{"compound": "LN-type ZnSnO3", "method": "full matrix elements in PBEsol, on HSE06's bands", "μ_n computed using full matrix elements [cm² V⁻¹ s⁻¹]": 240}
{"compound": "CuZn2GaTe4", "space_group": "I-42m", "method": "full matrix elements in PBEsol, on HSE06's bands", "remark": "not converged", "μ_n computed using full matrix elements [cm² V⁻¹ s⁻¹]": 2100}
{"compound": "HgBeTe2", "space_group": "I-42d", "system": "carriers: electrons", "method": "full matrix elements in PBEsol, on HSE06's bands", "μ_n computed using full matrix elements [cm² V⁻¹ s⁻¹]": 250}